First-principles data

Mn-Co-Al compound Mn₂CoAl (F4̄3m, no. 216), cadmium incorporated on the aluminum sublattice (Cd_Al), substituted fraction x = 1/8 / DFT (PBEsol) (remark: doubtful) / ΔE_sub 2.8 eV
Ba₂BiAs (barium bismuth arsenide) (Cmcm, no. 63) / r2SCAN+rVV10 / DOS at the Fermi level 0.13 per eV per atom
Ti-Rh-Sn compound Ti₂Rh₅Sn (Pbam, no. 55) / r2SCAN meta-GGA / E_form -0.8 eV atom⁻¹
Zr-Au-Zn compound Zr₃Au₂Zn₉ (Immm, no. 71) / r2SCAN meta-GGA / absorptive part of the interband relative permittivity at 3 eV 11 / absorptive part of the interband relative permittivity at 5 eV 12
Ho₃Ir₂Ge₃ (holmium iridium germanide) (Cmcm, no. 63) / r2SCAN meta-GGA / wavelength of the reflectance dip 540 nm / dip reflectance 40 %
Ca-Al compound Ca₂Al₇ (R3̄m, no. 166) / r2SCAN meta-GGA / atomic volume 20 A^3/atom
CaHgBr₂ (calcium mercury bromide) (R3̄m, no. 166) / r2SCAN+rVV10 / effective mass of electrons in the (001) plane 0.58 m_e / electron m* (∥ c) 5.7 m_e
RuBi4I2 (I4/m), at 300 K / r2SCAN+rVV10 / lattice thermal conductivity along the a axis 0.53 W/m·K / lattice thermal conductivity along [010] 0.53 W/m·K / lattice part of the thermal conductivity along c 1.7 W/m·K
Ba₂BiPaS₆ (barium bismuth protactinium sulfide) (C2/m, no. 12) / r2SCAN+rVV10 / electron effective mass at 19° from the c axis 6.5 m_e / me* at 19° from the (100) plane normal 9.3 m_e / conduction-band effective mass along b 12 m_e
2H beta-CuSCN, native copper interstitial (Cuᵢ), reservoirs: phases into which the host would decompose / r2SCAN with HSE06 band edges / E_f(q = +1, EF = E_VBM) 0.99 eV / E_f(q = -1, EF = E_VBM) 3.49 eV / E_f(q = -2, EF = E_VBM) 5.22 eV / E_f(q = -3, EF = E_VBM) 8.23 eV
W₂S₅ (tungsten sulfide) (C2/c, no. 15) / r2SCAN+rVV10 / mass per unit volume 6.63 g/cm3 / energy above the lowest-energy combination of other phases 358 meV/atom / cohesive energy per atom 5.02 eV atom⁻¹ / density of states at the Fermi energy 0.37 per eV per atom
Ge7Sn (P-43m) / MACE-MPA-0 (machine-learned potential) / arithmetic mean of the Voigt and Reuss shear moduli 32.60 GPa / Young's modulus (Voigt–Reuss–Hill average) 83.71 GPa / elastic stiffness c11 95.05 GPa / elastic stiffness c12 49.40 GPa / elastic stiffness c44 41.39 GPa / Poisson's ratio (Hill) 0.284
Ba3Fe2NbO9 (P-3m1), at 300 K / r2SCAN+U (remark: metallic, and in good metals electrons carry most of the heat; the lattice part leaves out scattering by electrons, so may be too high) / lattice thermal conductivity κL 4.1 W/m·K / lattice contribution to thermal conductivity in the isotopically pure limit 4.1 W/m·K / lattice thermal conductivity of a polycrystal with 100 nm grains 3.4 W/m·K / lattice thermal diffusivity 1.5 mm²/s / volumetric heat capacity at constant volume 2.67 MJ/(m³ K) / heat-capacity-weighted anharmonic linewidth (% of frequency) 4.8
BaCa₂Se₃ (barium calcium selenide) (P3̄m1, no. 164), T = 300 K / r2SCAN+rVV10 / lattice thermal conductivity along the a axis 5.2 W/m·K / lattice thermal conductivity along [010] 5.2 W/m·K / lattice part of the thermal conductivity along c 4.6 W/m·K
Ni₇Si₈ (nickel silicide) (P2/m, no. 10) / r2SCAN meta-GGA / E_form -0.4 eV atom⁻¹
ErScB₂O₆ (R3̄, no. 148) / r2SCAN meta-GGA / aa component of the lattice thermal conductivity tensor at room temperature (BTE with r2SCAN force constants) 8.56 W/m·K / lattice thermal cond. κ_latt ∥ b (T = 300 K, r2SCAN, Boltzmann eq.) 8.56 W/m·K / c-axis lattice thermal conductivity at room temperature from the Boltzmann transport equation with r2SCAN 7.27 W/m·K / phonon MFP at 50% of cumulative κL at room temperature from the Boltzmann transport equation with r2SCAN 56.7 nm / isotropic average of the lattice thermal conductivity tensor at room temperature without isotopic disorder (phonon Boltzmann equation, r2SCAN meta-GGA) 8.27 W/m·K / 4-phonon to total scattering rate ratio for heat-carrying modes (phonon BTE, r2SCAN, 300 K) 4.5 %
Sn3As2S6 (P-3) / r2SCAN+rVV10 / effective mass of electrons in the (001) plane 0.55 m_e / electron m* (∥ c) 0.50 m_e
CaHf₂P₃ (calcium hafnium phosphide) (P3̄m1, no. 164), (101̄2) slab / r2SCAN meta-GGA / γ_surf 0.8 J m-2
Ho₂Si₄CN₆ (P2₁/c, no. 14), nitrogen vacancy (V_N), crystallographic site 4e, x/a = 0.26, y/b = 0.53, z/c = 0.78 / DD-RSH-CAM (remark: further charges may be stable; 4f levels left out) / transition level ε(+3/+1) measured from the VBM 1.45 eV / transition level ε(+3/+1) measured down from the CBM 3.55 eV / transition level ε(+1/-1) measured from the VBM 3.91 eV / transition level ε(+1/-1) measured down from the CBM 1.10 eV
Tl₃InBr₆ (thallium indium bromide) (P4₂/m, no. 84) / r2SCAN+rVV10 / closest In–Br contact distance 2.68 angstrom / closest Tl–Br contact distance 3.28 angstrom
Sc-Co-Pd compound Sc₅CoPd₄ (P4/mmm, no. 123) / r2SCAN meta-GGA / Co atomic magnetic moment μ(Co) 1.40 Bohr magnetons
Li4Sc3AlSe8 (R-3m) / r2SCAN meta-GGA / closest Al–Se contact distance 2.61 angstrom / closest Sc–Se contact distance 2.69 angstrom / closest Li–Se contact distance 2.75 angstrom
rhombohedral InSe(0001)/orthorhombic Na₂PtO₂(001) heterojunction / r2SCAN+rVV10 with HSE06 band edges / VBM of the film relative to the substrate -0.736 eV / CBM of the film relative to the substrate -2.80 eV
double perovskite DyBa₂SbO₆, electrons / r2SCAN + SOC / maximum PF/τ at room temperature 7.1 ×10¹⁰ W/(m K² s) / maximum PF/τ at 600 K 24 ×10¹⁰ W/(m K² s) / maximum PF/τ at 900 K 45 ×10¹⁰ W/(m K² s)
AgGa₅Se₈ (silver gallium selenide) (C2, no. 5), T = 300 K / r2SCAN meta-GGA / third-order anharmonic force in classically sampled thermal configurations as a percent of the harmonic force 18 / 4ph percentage of the scattering rate of heat-carrying modes 14 / off-diagonal contribution to lattice thermal conductivity in percent 4
Au (Fm3̄m, no. 225), -1.5% (111) biaxial strain / HSE06 hybrid DFT (remark: doubtful) / energy difference ΔE with respect to the unstrained lattice 5.173 meV/atom
PrMg₆Si₂ (praseodymium magnesium silicide) (P4/mmm, no. 123) / r2SCAN meta-GGA / atomic volume 22 A^3/atom
Ni-Pt-Al compound NiPt₃Al₈ (Pm3̄m, no. 221) / optB88-vdW / softest optical mode frequency at q = 0 (negative if unstable) 101.3 1/cm
Al₄N₃P (Pm, no. 6), +3% (001) biaxial strain / DFT (PBEsol) / softest optical mode frequency at q = 0 (negative if unstable) 161.4 1/cm
ScCuCaTe₂Se (Cmcm, no. 63) / HSE06 + SOC / intrinsic Saa(900 K) -31 μV K⁻¹ / intrinsic b-axis thermopower at 600 K 95 μV K⁻¹ / intrinsic b-axis thermopower at 900 K 121 μV K⁻¹ / intrinsic Seebeck coefficient along the c axis at 600 K 172 μV K⁻¹ / intrinsic Seebeck coefficient along the c axis at 900 K 113 μV K⁻¹
C12H12Cl4N2O2U (P-1) / r2SCAN+rVV10 shifted to the HSE06 gap / n(589 nm) at 38° from c 1.68 / principal refractive index at 589 nm (32° from b) 1.94 / refractive index n at 32° from [100] (λ = 589 nm) 2.34
CrSO4·3H2O (Cc) / r2SCAN+U / pressure coefficient of the band gap dE_g/dP -18.7 meV/GPa / calculated band-gap deformation potential dE_g/d ln V 0.73 eV / calculated aV (lowest direct gap) 0.61 eV / normalized volume derivative of the magnetic moment, (V/M)(dM/dV) 0.02 / bulk modulus (K) 39.4 GPa